First-principles data

Formula  Symmetry  Theory  Remark  Result
Sr$_{2}$CrO$_{3}$H  Immm  PBEsol  not the ground state  unit cell volume 174.6 Å³; number of formula units Z 2; volume per atom 12.47 Å³
TbAgTe2  P-421m  HSE06  -  unit cell volume 241.9 Å³; number of atoms in the cell 8; volume per atom 30.23 Å³
Sc$_{5}$InY$_{2}$N$_{8}$  Pm  PBEsol  -  unit cell volume (16 atoms) 194.3 Å³
Zn$_{3}$CrS$_{4}$  P$\bar{4}$3m  r2SCAN  -  unit cell volume 160.1 Å³; number of formula units Z 1
MoAsP  P1  r2SCAN  -  unit cell volume 190.9 Å³; number of formula units Z 4
BeCdSSe  P3m1  PBEsol  -  unit cell volume (Z = 1) 81.88 Å³
Sr$_{2}$MgCl$_{6}$  P$\bar{3}$  r2SCAN+rVV10  -  unit cell volume (Z = 1) 210.7 Å³; volume per atom 23.41 Å³
NaCuO$_{2}$  Cmcm  r2SCAN  -  unit cell volume 206.2 Å³; number of formula units Z 4; volume per atom 12.89 Å³
TiZrO4  R-3m  PBEsol  -  unit cell volume (hexagonal axes) 179.1 Å³; number of formula units Z 3
NaLiZnS2  I-4m2  PBEsol  -  unit cell volume (10 atoms) 183.2 Å³
La4TeSe3At4  Cm  r2SCAN+D3(BJ)-ATM  -  unit cell volume 968.8 Å³; number of atoms in the cell 24
hcp Ag  -  PET-MAD-S 1.6 (machine-learned potential)  -  unit cell volume 34.94 Å³; number of atoms in the cell 2; volume per atom 17.47 Å³
LaTi$_{2}$Ir$_{2}$  I4/mmm  r2SCAN  -  unit cell volume 200.4 Å³; number of formula units Z 2
MgIn$_{2}$SiN$_{4}$  I$\bar{4}$2m  r2SCAN  -  unit cell volume 207.1 Å³; number of atoms in the cell 16; volume per atom 12.95 Å³
K$_{2}$S$_{3}$  Cmc2$_{1}$  r2SCAN  -  unit cell volume (20 atoms) 544.2 Å³
Pb2STe  R-3m  r2SCAN  -  unit cell volume (hexagonal axes, 12 atoms) 366.1 Å³
Na2Sb2O3Se  Imm2  PBE+D3(BJ)  doubtful: the cell isn't fully relaxed  unit cell volume 307.5 Å³; number of atoms in the cell 16; volume per atom 19.22 Å³
GaB  Im$\bar{3}$  r2SCAN  -  unit cell volume 683.0 Å³; number of formula units Z 24; volume per atom 14.23 Å³
WVN$_{2}$  P$\bar{6}$  PBEsol  -  unit cell volume (12 atoms) 110.8 Å³
SnAsN  P21/c  r2SCAN+rVV10  -  unit cell volume 301.2 Å³; number of formula units Z 4; volume per atom 25.10 Å³
YSc$_{6}$Se$_{8}$  Immm  r2SCAN  -  unit cell volume 661.8 Å³; number of atoms in the cell 30
W2C  Pbcn  PET-OMat-S (machine-learned potential)  -  unit cell volume 151.9 Å³; number of atoms in the cell 12
In$_{5}$P$_{4}$Sb  I$\bar{4}$m2  vdW-DF3-opt2  -  unit cell volume (20 atoms) 553.5 Å³; volume per atom 27.68 Å³
CuInTe2  I-42d  mBEEF  -  unit cell volume 483.0 Å³; number of formula units Z 4